* NaBiSe2 (space group R-3m): r2SCAN+rVV10 magnetization M 0.00 μB per atom
* CsYZnTe3 (space group Cmcm), gap: own, wavelength: 2000, thickness: 500: r2SCAN+rVV10 calculated energy of the absorption threshold above the fundamental gap 0.21 eV, calculated Kane energy at the minimum direct band gap 0.00 eV, difference in optical absorption threshold between polarizations 0.64 eV, α(2000 nm) 0.00 per μm, photovoltaic efficiency limit for an absorber thickness of 500 nm 21.0 %
* TeSe2 (space group C2): vdW-DF-cx (remark: doubtful: the cell and its end members may not have kept one structure) ΔE_mix vs. P3121 Te and P3121 Se -25.52 meV atom⁻¹
* InAlP2 (space group P3m1): GLLB-SC CBM effective mass 0.37 m_0
* CsPt2P2 (space group C2/m): DFT-r2SCAN magnetization M 0.00 μB per atom
* Mg3ZnO4 (space group Pm-3m): PET-OMAD-S (machine-learned potential) aggregate shear-wave velocity VS 5.059 km/s, Debye temperature from elastic constants 788.6 K
* Ta3SBr7 (space group Cm): r2SCAN+D3 magnetization M 0.00 μB per atom
* white tin (Sn): DFT-PBE average DOS within approximately ±0.4 eV of the Fermi level 0.479 states/eV per atom
* Cs2KRuF6 (space group Fm-3m): DFT-r2SCAN magnetization M 0.10 μB per atom
* CsNbTe3 (space group C222_1), no spin: r2SCAN+rVV10 E_f -0.80 eV/atom
* KCd2Zn2Sb3 (space group P6_3/mmc): r2SCAN+rVV10 ρ_calc 5.45 g cm⁻³, cohesive energy Ec 2.12 eV/atom
* KNbN2 (space group I-42d): DFT-r2SCAN cell volume per atom 18.3 A^3/atom
* CsMgBi (space group P4/nmm), temperature: 300, doping: 20: DFT-r2SCAN complexity factor (n-type, 10²⁰ carriers/cm³, 300 K) 1.7, n-type power factor anisotropy at 300 K (best-axis peak over worst-axis value at the same doping) 3.2, complexity factor (p-type, 10²⁰ carriers/cm³, 300 K) 1.2, thermoelectric power factor (PF) anisotropy ratio, best/worst axis, with hole doping optimised for the best axis (T = 300 K) 11.8
* 525 °C-grown WSe2 + 35% WS2 alloy (anion share 0.6, Ta dopant at 10^19 atoms/cm³): VASP (PBEsol with hybrid band edges) log10 of the hole concentration in cm⁻³ 17.89, dopant supersaturation -0.440 eV
* LiCuO (space group I4/mmm): DFT-HSE06 calculated band-gap energy 2.34 eV
* SrMn2N2 (space group P-3m1): DFT-PBE cell volume per atom 13.2 A^3/atom